Simulation summary

Compound	Space group	Method	Result
Hg2 S1 Se3 Zn2	R3m, no. 160	LDA+U	unit cell volume (hexagonal axes) 564.4 Å³; number of atoms in the cell 24
Bi1 Br1 I1 K1 Sr1	P4/nmm, no. 129	r²SCAN+rVV10	volume of the unit cell 359.0 Å³; number of formula units Z 2
Al3 As2 P1	Imm2, no. 44	DFT-PBEsol	unit cell volume (Z = 2) 265.3 Å³; volume per atom 22.11 Å³
B20 CoSi	P213	DFT-r2SCAN	volume of the unit cell 84.08 Å³; number of atoms in the cell 8
rock-salt CaTe	Fm-3m, no. 225	revPBE	unit cell volume 269.7 Å³; number of formula units Z 4; volume per atom 33.71 Å³
Cu3Au-type PdCu3	-	PET-OMAD-S (machine-learned potential)	cell volume V (4 atoms) 48.83 Å³
Ag1 Au1 Br2	R3m, no. 160	MACE-MPA-0 (machine-learned potential)	unit-cell volume (hexagonal axes, 12 atoms) 374.9 Å³
rock-salt RbH	-	optB88-vdW	volume of the unit cell 209.2 Å³; number of atoms in the cell 8; volume per atom 26.15 Å³
Nb1 O4 Ti1	P-4m2, no. 115	DFT-PBE	volume of the conventional unit cell (6 atoms) 63.35 Å³
BaP3	C2/m	r²SCAN+rVV10	cell volume 393.4 Å³; number of formula units Z 4; volume per atom 24.59 Å³
Si1 W1 Zr1	P-62m, no. 189	DFT-PBE	volume of the unit cell (Z = 3) 152.1 Å³; volume per atom 16.90 Å³
Pt	Fm-3m	GFN1-xTB (tight binding)	cell volume V (4 atoms) 69.27 Å³; volume per atom 17.32 Å³